First-principles data

Compound & Symmetry & System & Theory & Result \\
\hline
Ca4Pt2Pd & R-3m & (0001) surface, 7.9 Å film & r2SCAN & mean NN distance 2.975 Å; film thickness measured between the outermost atomic centers 6.045 Å; separation of the closest pair of atoms 2.944 Å \\
ZnRu$_{3}$La$_{3}$ & P2$_{1}$/m & - & r2SCAN & mean Bader charge on lanthanum atoms 1.19 e; mean Bader charge on ruthenium atoms -1.13 e; mean Bader charge on zinc atoms -0.19 e \\
Y$_{2}$B$_{5}$ & C2/c & - & r2SCAN & mean Bader charge on yttrium atoms 1.63 e; mean Bader charge on boron atoms -0.65 e \\
UCe$_{3}$Li$_{4}$Se$_{8}$ & R$\bar{3}$m & - & r2SCAN & E$_{hull}$ 9 meV per atom; cohesive energy per atom 4.58 eV per atom; crystallographic density D$_{x}$ 5.41 g/cm^3; formation energy with SOC -1.830 eV per atom \\